Calculated properties

Calculations on NiAs-type palladium monotelluride(10-10) surface (terminated by Te over 2 Pd) with DFT (r2SCAN) yield a surface energy of 0.5 J/m². Calculations on Sr2PtZn3Ge4 [P-4m2] with DFT (r2SCAN) yield a width of hyperbolic range of 0.00 eV and a mean interband ε2 from 800 to 2500 nm of 37. With DFT (r2SCAN), we obtain for U3Pt3Sn4 [I-43d] an electrons per atom (filled shells, U 6d) of 2.7, a band centre from the Fermi level (filled shells, U 6d) of -2.76 eV, an electrons per atom (filled shells, U 5f) of 2.9, a band centre from the Fermi level (filled shells, U 5f) of -0.67 eV, an electrons per atom (filled shells, Pt 5d) of 8.8 and a band centre from the Fermi level (filled shells, Pt 5d) of -3.81 eV. With DFT (r2SCAN), we obtain for PuPO [Cmcm] a nearest neighbours (P–P) of 2.23 Å and a nearest neighbours (Pu–O) of 2.30 Å. Calculations on SrTaON2 [C2/m] with DFT (r2SCAN) yield a shear modulus of 49.0 GPa, a Young's modulus of 130 GPa, a Poisson ratio of 0.33, a density of 6.52 g/cm³, a hydrostatic bulk modulus of 122 GPa and a universal anisotropy index of 0.50. Calculations on BaNdGaO4(112) surface [I4mm] with DFT (r2SCAN) yield a surface energy of 1.1 J/m². With DFT (r2SCAN), we obtain for trirutile Al2TeO6 (temperature: 300) a lattice thermal conductivity in its best direction at 300 K by the Boltzmann equation in r2SCAN of 36.06 W/(m K), a mean lattice thermal conductivity with one isotope of each element at 300 K by the Boltzmann equation in r2SCAN of 33.90 W/(m K), a share of the heat-carrying phonons' scattering that is by four-phonon collisions at 300 K by the Boltzmann equation in r2SCAN of 1.7 %, a free path beyond which half of the heat is carried at 300 K by the Boltzmann equation in r2SCAN of 97.3 nm, a lattice thermal conductivity along a at 300 K by the Boltzmann equation in r2SCAN of 31.06 W/(m K) and a lattice thermal conductivity along b at 300 K by the Boltzmann equation in r2SCAN of 31.06 W/(m K). With DFT (r2SCAN), we obtain for Mg5ZnO6 [C2/m] a rms displacement along one axis at 0 K (Mg) of 0.047 Å, a rms displacement along one axis at 0 K (Zn) of 0.040 Å and a rms displacement along one axis at 0 K (O) of 0.051 Å. Calculations on Mn2NbSe6 [C2/m] with r2SCAN+rVV10 yield a mean phonon frequency (Mn) of 199 cm-1, a mean phonon frequency (Nb) of 114 cm-1 and a mean phonon frequency (Se) of 140 cm-1. With DFT (r2SCAN), we obtain for LiTmO2 [Pnma] a distance to the next valence band of 0.00 eV. With DFT (r2SCAN), we obtain for Y2IrPdAl4 [Amm2] a permittivity at 633 nm (ε1) of -3.2 and a permittivity at 633 nm (ε2) of 19. Calculations on BaNiCl5 [Immm] with r2SCAN+U+rVV10 yield a mean electron effective mass of 2.40 electron masses.